Simulation summary

| crystal | space group | theory | result | expt. |
|---|---|---|---|---|
| ordered Sn₀.₅Si₀.₅S₂ | P3m1, No. 156 | GW (G0W0@PBE) | calculated band gap 1.73 eV | - |
| CuRuO₃ | C2, No. 5 | r2SCAN linear response, Monte Carlo | Néel temperature by linear response 220 K | - |
| ScTi₂Ga₄ | I4/mmm, No. 139 | PBE | density 5.82 g/cm³; energy above competing phases -1 meV/atom; cohesive energy 4.12 eV/atom; states at Fermi level 0.72 per eV per atom | - |
| BaMgGe | P4/nmm, No. 129 | PBE | density 4.45 g/cm³; energy above competing phases -107 meV/atom; cohesive energy 2.92 eV/atom; states at Fermi level 0.10 per eV per atom | density = 4.56 g/cm³ (anti-PbFCl type, from cell volume, X-ray) |
| Pd₅HgSe | P4/mmm, No. 123 | PBEsol | net magnetic moment 0.00 μB/atom | - |
| KPbF₃ | R3c, No. 161 | r2SCAN, of the electrons alone, at long wavelengths | refractive index 1.612; birefringence 0.001 | - |
| AgCrF₆ | P-1, No. 2 | r2SCAN+U | net magnetic moment 0.12 μB/atom | - |
| Hg₂AlPSe₂ | Imm2, No. 44 | r2SCAN with spin-orbit coupling | spin splitting at the valence edge in r2SCAN 3 meV; Rashba coefficient of the valence edge in r2SCAN 0.12 eV Å; share of the valence edge's spins on one axis in r2SCAN 75 %; overall share of the valence edge's spins on one axis in r2SCAN 75 %; spin splitting at the conduction edge in r2SCAN 5 meV | - |